formula & symmetry & theory & 193 nm extinction ratio as a wire-grid polarizer [dB] & transmission of the wire grid at 193 nm [%] \\
\hline
Sc4Ag3Zn & P4/mmm & Meep, on r2SCAN & 22.8 & 32 \\
monoclinic PTeS$_3$ & P2$_1$/m, No. 11 & Meep, on r2SCAN+rVV10 & 22.6 & 27 \\